First-principles data

We ran HSE06 + SOC on BiTeS (C2/m) and found that its undoped conductivity over relaxation time (third, 300 K) is 1.3 ×10¹⁸ per Ω m s, its undoped conductivity over relaxation time (third, 600 K) is 1.9 ×10¹⁸ per Ω m s and its undoped conductivity over relaxation time (third, 900 K) is 2.6 ×10¹⁸ per Ω m s.

When CuPtAsS$_{2}$ (Cmc2$_{1}$) is calculated with r2SCAN + SOC (remark: The undoped crystal's own electrons and holes change the coefficient by 10 μV/K or more up to 10²⁰ per cm³ at 300 K, up to 10²⁰ at 600 K and up to 10²¹ at 900 K, and the second set's often at heavier doping and lower temperature too. Those values, of which some even have their sign reversed, hang on the overlap, and on giving electrons and holes the same relaxation time. r2SCAN can close a real gap. HSE06 gives these bands a gap of 0.43 eV), the undoped conductivity over relaxation time (c, 300 K) is 4.8 ×10¹⁸ per Ω m s, the undoped conductivity over relaxation time (c, 600 K) is 6.4 ×10¹⁸ per Ω m s and the undoped conductivity over relaxation time (c, 900 K) is 9.1 ×10¹⁸ per Ω m s.

We ran r2SCAN + SOC on Sr$_{2}$CaAl$_{2}$As$_{4}$ (C2/m) (remark: The undoped crystal's own electrons and holes change the coefficient by 10 μV/K or more up to 10¹⁸ per cm³ at 600 K and up to 10¹⁹ at 900 K, and the second set's often at heavier doping and lower temperature too. Those values, of which some even have their sign reversed, hang on the gap, and on giving electrons and holes the same relaxation time. r2SCAN usually makes a gap too narrow. HSE06 gives these bands a gap of 0.78 eV) and found that its undoped conductivity over relaxation time (third, 300 K) is 1.7e-05 ×10¹⁸ per Ω m s, its undoped conductivity over relaxation time (third, 600 K) is 0.0095 ×10¹⁸ per Ω m s and its undoped conductivity over relaxation time (third, 900 K) is 0.095 ×10¹⁸ per Ω m s.

When Ge$_{3}$As$_{2}$Te$_{6}$ (R$\bar{3}$m) is calculated with r2SCAN + SOC (remark: The undoped crystal's own electrons and holes change the coefficient by 10 μV/K or more up to 10¹⁸ per cm³ at 300 K, up to 10¹⁹ at 600 K and up to 10²⁰ at 900 K, and the second set's often at heavier doping and lower temperature too. Those values hang on the gap, and on giving electrons and holes the same relaxation time. r2SCAN usually makes a gap too narrow), the undoped conductivity over relaxation time (a, 300 K) is 0.26 ×10¹⁸ per Ω m s, the undoped conductivity over relaxation time (a, 600 K) is 3.2 ×10¹⁸ per Ω m s and the undoped conductivity over relaxation time (a, 900 K) is 9.6 ×10¹⁸ per Ω m s.

When La$_{2}$Ag$_{2}$O$_{2}$TeSe (P4mm) is calculated with HSE06 + SOC, the undoped conductivity over relaxation time (900 K) is 3.8e-05 ×10¹⁸ per Ω m s.

When PdB$_{2}$O$_{4}$ (I$\bar{4}$2d) is calculated with r2SCAN + SOC (remark: The undoped crystal's own electrons and holes change the coefficient by 10 μV/K or more up to 10¹⁹ per cm³ at 900 K, and the second set's often at heavier doping and lower temperature too. Those values hang on the gap, and on giving electrons and holes the same relaxation time. r2SCAN usually makes a gap too narrow. HSE06 gives these bands a gap of 2.92 eV; The holes are so heavy that they may hop rather than move in bands, which the calculation assumes), the undoped conductivity over relaxation time (a, 600 K) is 0.00010 ×10¹⁸ per Ω m s, the undoped conductivity over relaxation time (a, 900 K) is 0.0079 ×10¹⁸ per Ω m s, the undoped conductivity over relaxation time (c, 600 K) is 3.3e-05 ×10¹⁸ per Ω m s and the undoped conductivity over relaxation time (c, 900 K) is 0.0023 ×10¹⁸ per Ω m s.

We ran r2SCAN + SOC on AgInSeS (I2$_{1}$2$_{1}$2$_{1}$) (remark: The undoped crystal's own electrons and holes change the coefficient by 10 μV/K or more up to 10¹⁸ per cm³ at 600 K and up to 10¹⁹ at 900 K, and the second set's often at heavier doping and lower temperature too. Those values, of which some even have their sign reversed, hang on the gap, and on giving electrons and holes the same relaxation time. r2SCAN usually makes a gap too narrow. HSE06 gives these bands a gap of 1.23 eV) and found that its undoped conductivity over relaxation time (600 K) is 0.0075 ×10¹⁸ per Ω m s and its undoped conductivity over relaxation time (900 K) is 0.12 ×10¹⁸ per Ω m s.

When Cu$_{2}$ScGaO$_{4}$ (P$\bar{3}$m1) is calculated with r2SCAN + SOC (remark: The undoped crystal's own electrons and holes change the coefficient by 10 μV/K or more up to 10¹⁸ per cm³ at 900 K, and the second set's often at heavier doping and lower temperature too. Those values hang on the gap, and on giving electrons and holes the same relaxation time. r2SCAN usually makes a gap too narrow. HSE06 gives these bands a gap of 2.50 eV), the undoped conductivity over relaxation time (a, 900 K) is 0.0045 ×10¹⁸ per Ω m s and the undoped conductivity over relaxation time (c, 900 K) is 0.0024 ×10¹⁸ per Ω m s.

When CaSn4Te5 (I4/mmm) is calculated with r2SCAN + SOC (remark: The undoped crystal's own electrons and holes change the coefficient by 10 μV/K or more up to 10¹⁹ per cm³ at 600 K and up to 10¹⁹ at 900 K, and the second set's often at heavier doping and lower temperature too. Those values hang on the gap, and on giving electrons and holes the same relaxation time. r2SCAN usually makes a gap too narrow. HSE06 gives these bands a gap of 0.32 eV), the undoped conductivity over relaxation time (a, 300 K) is 0.074 ×10¹⁸ per Ω m s, the undoped conductivity over relaxation time (a, 600 K) is 1.3 ×10¹⁸ per Ω m s, the undoped conductivity over relaxation time (a, 900 K) is 4.6 ×10¹⁸ per Ω m s, the undoped conductivity over relaxation time (c, 300 K) is 0.015 ×10¹⁸ per Ω m s, the undoped conductivity over relaxation time (c, 600 K) is 0.25 ×10¹⁸ per Ω m s and the undoped conductivity over relaxation time (c, 900 K) is 1.1 ×10¹⁸ per Ω m s.

When InGaN$_{2}$ (I$\bar{4}$2d) is calculated with HSE06 + SOC, the undoped conductivity over relaxation time (900 K) is 0.00070 ×10¹⁸ per Ω m s.

When titanium trisulfide (P2$_{1}$/m) is calculated with HSE06 + SOC, the undoped conductivity over relaxation time (600 K) is 0.00020 ×10¹⁸ per Ω m s and the undoped conductivity over relaxation time (900 K) is 0.011 ×10¹⁸ per Ω m s.

We ran HSE06 + SOC on NaCuTe (P4/nmm) and found that its undoped conductivity over relaxation time (900 K) is 0.00039 ×10¹⁸ per Ω m s.